compound & symmetry & theory & result \\
\hline
Pd$_6$AuSn$_2$ & No. 12 & r²SCAN & unit cell volume 293.8 Å³; number of formula units Z 2 \\
ordered Hg$_{0.5}$Cd$_{0.5}$Te & No. 156 & r2SCAN+rVV10 & conventional cell volume (4 atoms) 138.8 Å³ \\